- Co3NiB2 [Fmm2]: GGA-PBE (remark: other calculations of this phase find no net moment) total magnetization 2.37 μB per formula unit
- FeCoPtAu5 [Pmm2]: r²SCAN (remark: another spin order may be lower) total magnetic moment 5.32 μB per formula unit
- La2Mg3Al [R-3m]: r²SCAN net magnetic moment 0.00 μB/formula unit
- CoAu2In3 [P3m1]: GGA-PBEsol (remark: another spin order may be lower) total magnetic moment per formula unit 1.45 μB
- cubic perovskite TlCdF3: r²SCAN+rVV10 net moment per formula unit 0.00 μB
- Ta3Co3GaSiAs [P212121]: r²SCAN total magnetic moment per formula unit 0.00 μB
- AgInTeSe [I212121]: HSE06+D3 net moment 0.00 μB/formula unit
- AgCrSe2 [R-3m]: GGA-PBE (remark: other calculations of this phase find no net moment) total magnetic moment 3.00 μB/formula unit
- MoMn2Al [Fm-3m]: LAK (remark: doubtful) total magnetic moment 5.38 μB/formula unit
- Hg4Ga2Te6IBr [Pm]: r²SCAN+rVV10 total spin moment per formula unit 0.00 μB
- Fr2CoO3 [Cm]: r²SCAN+U net moment 0.00 μB/formula unit
- CsPt6Te2 [P4/mmm]: r²SCAN+rVV10 magnetic moment per formula unit 0.00 μB
- SrLaAl3O7 [Cmm2]: r²SCAN+rVV10 net moment 0.00 μB/formula unit
- Sc8Se3S4 [C2/m]: r²SCAN total spin moment 0.00 μB/formula unit
- Na2Cr3Te2Se4 [C2/m]: r²SCAN magnetic moment 8.26 μB per formula unit
- CuAl2-type FeGe2: LDA (remark: other calculations of this phase find no net moment) total spin moment 1.07 μB per formula unit
- Rb2NiO2 [I4/mmm]: r²SCANh total magnetic moment per formula unit 0.00 μB
- MnFe2Al [F-43m]: r²SCAN-L (remark: not the ground state) magnetic moment 7.64 μB per formula unit
- Ce2MoO6 [I-42m]: HSE06 (remark: another spin order may be lower) net moment per formula unit 2.00 μB
- layered perovskite K2MnF4: rSCAN (remark: other calculations of this phase find no net moment) total magnetic moment 5.00 μB per formula unit
- ZnScN [Pmma]: r²SCAN magnetic moment per formula unit 0.00 μB
- Na2Zr2MnF14 [C2/m]: r²SCAN (remark: another spin order may be lower) total magnetization 3.00 μB per formula unit
- Hf2OsRhP2 [P21/m]: r²SCAN total magnetic moment 0.00 μB per formula unit
- Ag5Pb2O6 [P1]: r²SCAN magnetic moment per formula unit 0.00 μB